Computed values

compound & symmetry & theory & electron mobility in the photodiode [cm²/Vs] & photodiode hole mobility μh [cm²/Vs] \\
\hline
monoclinic Na₂Zn₂O₃ & P2₁/c & AMSET (on r²SCAN's bands) & 43.3 & 5.1 \\
rhombohedral Dy₉B₅S₂₁ & R3 & AMSET (on r²SCAN's bands) & 5.0 & 2.9 \\